Compound	Symmetry	Method	Result
GdSb3O9	P21/m	DFT-r2SCAN	principal component of the electric field gradient at the gadolinium site 9.68 ×10²¹ V/m²; EFG asymmetry (Gd) 0.71; Gd quadrupolar coupling magnitude 297 MHz; highest-frequency Gd NQR line 161 MHz
vanadium rhodium arsenide (VRhAs)	No. 189	DFT-r2SCAN	principal component of the electric field gradient at the vanadium site 3.59 ×10²¹ V/m²; EFG asymmetry (V) 0.91; V quadrupolar coupling magnitude 4.51 MHz; highest-frequency V NQR line 0.880 MHz; principal component of the electric field gradient at the rhodium site -3.57 ×10²¹ V/m²; EFG asymmetry (Rh) 0.45
barium nickel indium oxide (BaNi2In8O15)	No. 36	r²SCAN+U	principal component of the electric field gradient at the barium site -14.7 ×10²¹ V/m²; EFG asymmetry (Ba) 0.46; Ba quadrupolar coupling magnitude 83.8 MHz; highest-frequency Ba NQR line 43.4 MHz; principal component of the electric field gradient at the nickel site 1.39 ×10²¹ V/m²; EFG asymmetry (Ni) 0.80
lanthanum molybdenum boride (LaMoB4)	No. 55	DFT-r2SCAN	principal component of the electric field gradient at the lanthanum site -4.99 ×10²¹ V/m²; EFG asymmetry (La) 0.31; La quadrupolar coupling magnitude 24.9 MHz; highest-frequency La NQR line 5.28 MHz; principal component of the electric field gradient at the molybdenum site -0.77 ×10²¹ V/m²; EFG asymmetry (Mo) 0.43
intermetallic In5Ga4Sn2	No. 12	DFT-r2SCAN	principal component of the electric field gradient at the tin site -5.74 ×10²¹ V/m²; EFG asymmetry (Sn) 0.33
C8H14ClN3O4S	P21	r²SCAN+rVV10	principal component of the electric field gradient at the sulfur site -26.8 ×10²¹ V/m²; EFG asymmetry (S) 0.56; S quadrupolar coupling magnitude 44.9 MHz; highest-frequency S NQR line 23.6 MHz; principal component of the electric field gradient at the chlorine site 3.08 ×10²¹ V/m²; EFG asymmetry (Cl) 0.39
La2ZnSnSe5	Cmc21	r²SCAN+rVV10	principal component of the electric field gradient at the zinc site 4.19 ×10²¹ V/m²; EFG asymmetry (Zn) 0.06; Zn quadrupolar coupling magnitude 12.4 MHz; highest-frequency Zn NQR line 3.71 MHz; principal component of the electric field gradient at the tin site -1.74 ×10²¹ V/m²; EFG asymmetry (Sn) 0.02
lanthanum magnesium zinc germanide (La2MgZn4Ge3)	No. 115	DFT-r2SCAN	principal component of the electric field gradient at the lanthanum site -7.35 ×10²¹ V/m²; EFG asymmetry (La) 0.85; La quadrupolar coupling magnitude 36.6 MHz; highest-frequency La NQR line 7.24 MHz; principal component of the electric field gradient at the magnesium site -2.41 ×10²¹ V/m²; EFG asymmetry (Mg) 0.00